Computed values

Ga5Al2Sb7 (I-4m2, no. 119) (+2.4% uniaxial deformation along [001], cell otherwise fixed) was studied in DFT (r2SCAN), where its electron band mass equals 0.04 m_0.